Computed values

At the r2SCAN level, Sc2Pt3In5 [Cmc21] shows an E$_{hull}$ of 72 meV per atom, a crystal binding energy relative to isolated atoms of 4.45 eV per atom, an electronic DOS g(E$_F$) of 0.52 per eV per atom, a Sommerfeld constant without mass enhancement of 12.3 mJ/(mol K²), a mass density of 10.12 g/cm³ and a heat of formation with spin-orbit effects included of -0.727 eV per atom.
According to r2SCAN, trigonal RbCd$_2$F$_6$ (rubidium cadmium fluoride) [P$\bar{3}$1m, No. 162] has an E$_{hull}$ of 92 meV per atom, a crystal binding energy relative to isolated atoms of 3.16 eV per atom, an electronic DOS g(E$_F$) of 0.50 per eV per atom, a Sommerfeld constant without mass enhancement of 10.53 mJ/(mol K²) and a mass density of 4.03 g/cm³.
According to r2SCAN, trigonal Eu$_2$ZnVO$_2$S$_2$ [P3m1, No. 156] has an E$_{hull}$ of 222 meV per atom, a crystal binding energy relative to isolated atoms of 4.84 eV per atom, an electronic DOS g(E$_F$) of 0.33 per eV per atom, a Sommerfeld constant without mass enhancement of 6.24 mJ/(mol K²) and a mass density of 5.81 g/cm³.
At the r2SCAN level, hexagonal La-Ni-Ga compound La$_2$Ni$_7$Ga$_{12}$ [P$\bar{6}$, No. 174] shows an E$_{hull}$ of 57 meV per atom, a crystal binding energy relative to isolated atoms of 4.03 eV per atom, an electronic DOS g(E$_F$) of 0.27 per eV per atom, a Sommerfeld constant without mass enhancement of 13.2 mJ/(mol K²) and a mass density of 7.89 g/cm³.
According to r2SCAN, orthorhombic Sr-Au-In compound Sr$_3$Au$_2$In$_9$ [Immm, No. 71] has an E$_{hull}$ of 50 meV per atom, a crystal binding energy relative to isolated atoms of 2.91 eV per atom, an electronic DOS g(E$_F$) of 0.32 per eV per atom, a Sommerfeld constant without mass enhancement of 10.4 mJ/(mol K²), a mass density of 7.62 g/cm³ and a heat of formation with spin-orbit effects included of -0.498 eV per atom.
At the r2SCAN level, cubic Sc-Mg compound Sc$_6$Mg$_{23}$ [Fm$\bar{3}$m, No. 225] shows an E$_{hull}$ of 69 meV per atom, a crystal binding energy relative to isolated atoms of 2.15 eV per atom, an electronic DOS g(E$_F$) of 0.72 per eV per atom, a Sommerfeld constant without mass enhancement of 49.0 mJ/(mol K²) and a mass density of 2.04 g/cm³.
According to r2SCAN, Sc2Ir3Sn2 [R3m] has an E$_{hull}$ of 0.0 meV per atom, a crystal binding energy relative to isolated atoms of 5.98 eV per atom, an electronic DOS g(E$_F$) of 0.32 per eV per atom, a Sommerfeld constant without mass enhancement of 5.32 mJ/(mol K²), a mass density of 11.68 g/cm³ and a heat of formation with spin-orbit effects included of -0.820 eV per atom.
At the r2SCAN level, orthorhombic Ni-Ru-Rh compound NiRuRh$_4$ [Pmmm, No. 47] shows an E$_{hull}$ of 52 meV per atom, a crystal binding energy relative to isolated atoms of 5.40 eV per atom, an electronic DOS g(E$_F$) of 1.18 per eV per atom, a Sommerfeld constant without mass enhancement of 16.68 mJ/(mol K²) and a mass density of 11.91 g/cm³.
According to r2SCAN, tetragonal Rh-Pd-Ga compound Rh$_5$PdGa$_4$ [P4/mmm, No. 123] has an E$_{hull}$ of 35 meV per atom, a crystal binding energy relative to isolated atoms of 4.84 eV per atom, an electronic DOS g(E$_F$) of 0.56 per eV per atom, a Sommerfeld constant without mass enhancement of 13.1 mJ/(mol K²) and a mass density of 10.85 g/cm³.
At the r2SCAN level, Ta4Ir5Al [Pmmm] shows an E$_{hull}$ of 72 meV per atom, a crystal binding energy relative to isolated atoms of 7.78 eV per atom, an electronic DOS g(E$_F$) of 0.62 per eV per atom, a Sommerfeld constant without mass enhancement of 14.6 mJ/(mol K²), a mass density of 18.32 g/cm³ and a heat of formation with spin-orbit effects included of -0.679 eV per atom.
At the r2SCAN+rVV10 level, La3Se2S [Immm] shows an E$_{hull}$ of 9 meV per atom, a crystal binding energy relative to isolated atoms of 5.86 eV per atom, an electronic DOS g(E$_F$) of 0.58 per eV per atom, a Sommerfeld constant without mass enhancement of 8.28 mJ/(mol K²) and a mass density of 6.19 g/cm³.
At the r2SCAN level, tetragonal La$_2$Pd$_4$ZnSi$_3$ (lanthanum palladium zinc silicide) [P$\bar{4}$m2, No. 115] shows an E$_{hull}$ of 7 meV per atom, a crystal binding energy relative to isolated atoms of 4.87 eV per atom, an electronic DOS g(E$_F$) of 0.49 per eV per atom, a Sommerfeld constant without mass enhancement of 11.6 mJ/(mol K²) and a mass density of 7.64 g/cm³.
According to r2SCAN+rVV10, monoclinic MnAsSe$_4$ [C2/m, No. 12] has an E$_{hull}$ of 46 meV per atom, a crystal binding energy relative to isolated atoms of 3.24 eV per atom, an electronic DOS g(E$_F$) of 0.25 per eV per atom, a Sommerfeld constant without mass enhancement of 3.48 mJ/(mol K²) and a mass density of 5.55 g/cm³.
At the r2SCAN level, tetragonal Hf-Mo-Pd compound Hf$_4$MoPd$_3$ [P4/mmm, No. 123] shows an E$_{hull}$ of 58 meV per atom, a crystal binding energy relative to isolated atoms of 5.93 eV per atom, an electronic DOS g(E$_F$) of 0.84 per eV per atom, a Sommerfeld constant without mass enhancement of 15.76 mJ/(mol K²), a mass density of 12.93 g/cm³ and a heat of formation with spin-orbit effects included of -0.513 eV per atom.
According to r2SCAN, trigonal Hf-Zr-Mn-Al compound HfZr$_2$Mn$_8$Al [P3m1, No. 156] has an E$_{hull}$ of 41 meV per atom, a crystal binding energy relative to isolated atoms of 4.09 eV per atom, an electronic DOS g(E$_F$) of 0.65 per eV per atom, a Sommerfeld constant without mass enhancement of 18.4 mJ/(mol K²), a mass density of 7.32 g/cm³ and a heat of formation with spin-orbit effects included of -0.159 eV per atom.
At the r2SCAN level, NdAg2Si2 [I4/mmm] shows an E$_{hull}$ of 0.0 meV per atom, an electronic DOS g(E$_F$) of 0.21 per eV per atom, a Sommerfeld constant without mass enhancement of 2.50 mJ/(mol K²) and a mass density of 7.23 g/cm³.